* rhombohedral Rb3K3TeS2Se3 (No. 146), +1.5% [1-100] uniaxial strain: PBEsol volume 35.8 Å³/atom
* orthorhombic Ga2SbPAs2 (No. 44): PBEsol volume 25.1 Å³/atom
* AcCd2BiO6 (R3), -2.4% biaxial strain in the (0001) plane: PBEsol volume 14.9 Å³/atom
* trigonal SnReS2Se2 (No. 164): LDA volume 20.2 Å³/atom